Calculated properties

1. Pb$_{2}$(CN$_{2}$)Cl$_{2}$ (space group C2/m, monoclinic): r2SCAN shifted to the HSE06 gap + spin-orbit coupling direct absorption onset at α = 1 μm⁻¹ 3.23 eV, calculated onset–gap separation (E$_{onset}$ − E$_{gap}$) 0.31 eV, direct absorption onset at α = 10 μm⁻¹ 3.57 eV, absorption coefficient at 589 nm from direct transitions 0.00 per μm, photovoltaic efficiency limit of a 0.5 μm film from direct optical transitions 3.0 %
2. BiCrHfO$_{6}$ (space group P4$_{2}$nm, tetragonal): HSE06 hybrid DFT largest sphere-integrated Cr moment magnitude 2.45 μB